{"formula": "NaSr3TaO6", "sg": "R-3c", "xc": "r2SCAN+U ΔSCF, scaled to measurement", "energy of the first 4f→5d absorption band of Ce³⁺ [eV]": 3.08, "Ce³⁺ 5d–4f emission energy [eV]": 2.73}